Calculated properties

According to Boltzmann equation in r²SCAN+U, La5Co3NbO13 in P21 (temperature: 300) (remark: without scattering by spins) has a mean phonon thermal conductivity κph at 300 K calculated using r2SCAN with a Hubbard U correction of 2.19 W m-1 K-1, a lattice thermal conductivity along the least conductive direction at 300 K (BTE, r2SCAN+U) of 1.96 W m-1 K-1 and a ratio of maximum to minimum directional lattice thermal conductivity at 300 K from the Boltzmann transport equation with r2SCAN+U of 1.26.